DFT results

HSE06 predicts that C14H10CuN6O4 [Cc] has a max abs(m) in Cu atomic spheres of 0.77 μ_B.